Formula	Space group	Case	Method	Result
MoS$_4$Se$_2$W$_2$	P$\bar{3}$m1, No. 164	-	LDA	mean density of states in a window of roughly ±0.2 eV centred on E$_F$ 0.430 states/eV per atom
Co$_5$NiPd$_4$	P3m1, No. 156	+1% uniaxial strain along [1-100]	r²SCAN	mean density of states in a window of roughly ±0.2 eV centred on E$_F$ 0.848 states/eV per atom; spin polarization near E$_F$ -68.92 %; maximum local spin moment 2.120 μ_B
MoV$_5$	C2/m, No. 12	-	PBEsol	mean density of states in a window of roughly ±0.2 eV centred on E$_F$ 1.425 states/eV per atom
Pt$_5$Ta	Cmmm, No. 65	(100)-oriented surface, 9.8 Å film	HSE12	mean density of states in a window of roughly ±0.2 eV centred on E$_F$ 0.489 states/eV per atom
Fe$_2$MnNi$_2$Pt	C2/m, No. 12	-	PBEsol	mean density of states in a window of roughly ±0.2 eV centred on E$_F$ 0.971 states/eV per atom; spin polarization near E$_F$ 2.70 %; maximum local spin moment 2.952 μ_B
HfZr2S2Se2Te2	Cm	+2.4% biaxial strain in the (001) plane, other dimensions held	r2SCAN+D3(BJ)	mean density of states in a window of roughly ±0.2 eV centred on E$_F$ 0.052 states/eV per atom; ΔE vs. the undeformed cell 6.707 meV/atom; avg. in-plane stress (+ = tension) 1.597 GPa
Pd$_4$Se	P$\bar{4}$2$_1$c, No. 114	-1% biaxial strain in the (001) plane	r2SCAN+SOC	mean density of states in a window of roughly ±0.2 eV centred on E$_F$ 0.460 states/eV per atom; ΔE vs. the undeformed cell 1.371 meV/atom; avg. in-plane stress (+ = tension) -1.309 GPa
In	Im$\bar{3}$m, No. 229	-	HSE03	mean density of states in a window of roughly ±0.2 eV centred on E$_F$ 0.455 states/eV per atom; ⟨v$_F$⟩ 15.29 10⁵ m/s; elastic modulus C$_{11}$ 36.94 GPa; elastic modulus C$_{12}$ 37.87 GPa; elastic modulus C$_{44}$ 9.18 GPa